r2SCAN run on CuAsSe (space group Pnma, no. 62) finished: unit-cell volume (12 atoms) = 257.1 Å³
PBEsol run on Sn₃Sb₂Se₆ (space group P3̄1m, no. 162) finished: volume of the conventional unit cell = 305.7 Å³, number of formula units Z = 1
SevenNet-l3i5 (machine-learned potential) run on Sc₈Cu₃AgAl₄ (space group Pm3̄m, no. 221) finished: unit cell volume = 306.3 Å³, number of formula units Z = 1
PBEsol run on hexagonal gallium(III) phosphide finished: cell volume V = 80.25 Å³, number of formula units Z = 2
PET-OMat-S (machine-learned potential) run on Mn₂NiAu (space group P4/mmm, no. 123) finished: volume of the conventional unit cell = 57.02 Å³, number of atoms in the cell = 4
r²SCAN+rVV10 run on Zn2BeO3 (space group Cmc21) finished: conventional cell volume (24 atoms) = 235.2 Å³
SevenNet-0 (machine-learned potential) run on HfTiN₂ (space group P3̄m1, no. 164) finished: cell volume V = 85.66 Å³, number of formula units Z = 2
PBEsol run on CoNi₁₂Ag₃ (space group P4/mmm, no. 123) finished: unit cell volume (16 atoms) = 184.7 Å³, volume per atom = 11.55 Å³
r²SCAN+U run on SnV₂O₅ (space group Cmcm, no. 63) finished: unit-cell volume (Z = 4) = 391.7 Å³
LDA run on L12 CrPt₃ (space group Pm3̄m, no. 221) finished: unit cell volume (Z = 1) = 56.33 Å³, volume per atom = 14.08 Å³
PBEsol run on ThPt₂Si₂ (space group Fmmm, no. 69) finished: unit cell volume = 351.8 Å³, number of formula units Z = 4, volume per atom = 17.59 Å³
PBE run on PTO (space group Amm2, no. 38) finished: unit cell volume = 130.6 Å³, number of atoms in the cell = 10
r2SCAN run on La₂AgIn (space group Pmm2, no. 25) finished: volume of the conventional unit cell (Z = 1) = 114.5 Å³, volume per atom = 28.63 Å³
r2SCAN run on VWIr₆ (space group P6̄m2, no. 187) finished: unit cell volume = 113.0 Å³, number of formula units Z = 1
PBEsol run on SbP₃ (space group R3, no. 146) finished: unit cell volume (hexagonal axes) = 258.2 Å³, number of atoms in the cell = 12
HSE06 run on silicon carbide (space group Imm2, no. 44) finished: unit cell volume = 129.5 Å³, number of formula units Z = 6